{"formula": "Zn2SeS", "sg": "R3m, no. 160", "case": "vacancy on the zinc sublattice (V_Zn), site 3a at 0 0 0.49, in the growth that favours it most", "xc": "r2SCAN with HSE06 band edges", "midgap formation energy [eV]": 1.01}
{"formula": "Ba2ZrTiO6", "sg": "Fm-3m, no. 225", "case": "nitrogen substitutional on oxygen (N_O), in the growth that favours it most", "xc": "r2SCAN with HSE06 band edges", "midgap formation energy [eV]": 1.99}
{"formula": "LaBiCu2O2Se2", "sg": "P4mm, no. 99", "case": "vacancy on the lanthanum sublattice (V_La), in the growth that favours it most", "xc": "r2SCAN with HSE06 band edges", "midgap formation energy [eV]": 1.21}
{"formula": "AuPS4", "sg": "P-1", "case": "interstitial Li, in the growth that favours it most", "xc": "r2SCAN+rVV10 with HSE06 band edges", "remark": "further charges may be stable", "midgap formation energy [eV]": 0.67}
{"formula": "Au3NbTe4", "sg": "P-43m", "case": "Ti on Nb's site, in the growth that favours it most", "xc": "r2SCAN+rVV10 with HSE06 band edges", "midgap formation energy [eV]": -0.01}
{"formula": "Ga7AlAs8", "sg": "F-43m, no. 216", "case": "magnesium substitutional on gallium (Mg_Ga), site 24g at 0.0 0.25 0.25, in the growth that favours it most", "xc": "r2SCAN with HSE06 band edges", "midgap formation energy [eV]": 0.38}
{"formula": "Bi3Ga5O12", "sg": "Ia-3d, no. 230", "case": "vacancy on the oxygen sublattice (V_O), in the growth that favours it most", "xc": "r2SCAN with HSE06 band edges", "remark": "further charges may be stable", "midgap formation energy [eV]": 2.26}
{"formula": "SrCu2GeSe4", "sg": "Ama2, no. 40", "case": "terbium substitutional on strontium (Tb_Sr), in the growth that favours it most", "xc": "r2SCAN with HSE06 band edges", "midgap formation energy [eV]": 1.31}
{"formula": "anorpiment (As2S3)", "sg": "P-1", "case": "O on S's site, site 2i at 0.24 0.38 0.25, in the growth that favours it most", "xc": "r2SCAN+rVV10 with HSE06 band edges", "midgap formation energy [eV]": 0.29}
{"formula": "MgSeO4", "sg": "Pnma, no. 62", "case": "chlorine substitutional on oxygen (Cl_O), site 4c at 0.12 0.25 0.79, in equilibrium with the phases into which the crystal would decompose", "xc": "r2SCAN with HSE06 band edges", "remark": "further charges may be stable", "midgap formation energy [eV]": 2.89}
{"formula": "Na5Pr4Si4O16F", "sg": "I-4, no. 82", "case": "vacancy on the sodium sublattice (V_Na), site 2a at 0 0 0, in the growth that favours it most", "xc": "r2SCAN with HSE06 band edges", "remark": "further charges may be stable", "midgap formation energy [eV]": -0.02}
{"formula": "Sr2(CN2)Cl2", "sg": "C2/m, no. 12", "case": "vacancy on the strontium sublattice (V_Sr), in the growth that favours it most", "xc": "r2SCAN with HSE06 band edges", "midgap formation energy [eV]": 3.71}